At the HSE06 hybrid DFT level, cubic Li₉NTe₃ (Pm-3m) shows a conventional cell volume of 221.3 Å³ and a number of formula units Z of 1.
At the DFT (PBEsol) level, TiCu2 (Fd-3m) shows a conventional cell volume of 317.3 Å³, a number of atoms in the cell of 24 and a volume per atom of 13.22 Å³.
At the DFT (PBE) level, orthorhombic MnCoPdPt intermetallic (Pmm2) (remark: not the ground state) shows a conventional cell volume (4 atoms) of 56.48 Å³.
According to EAM (force field), cubic TaCoW₂ intermetallic (F-43m) (remark: not the ground state) has a conventional cell volume of 248.5 Å³ and a number of atoms in the cell of 16.
At the PET-MAD-S 1.6 (machine-learned potential) level, HgTe (P63mc) shows a conventional cell volume (Z = 4) of 284.7 Å³.
According to r2SCAN meta-GGA, monoclinic yttrium silver nitride (Y₆Ag₂N) (P2₁/c) has a conventional cell volume (18 atoms) of 450.0 Å³.
According to DFT (PBEsol), ZrZn2Ga (P63/mmc) has a conventional cell volume (Z = 2) of 131.7 Å³.
At the N12 level, MgIn2 (R32) shows a conventional cell volume (hexagonal axes) of 430.4 Å³ and a number of atoms in the cell of 18.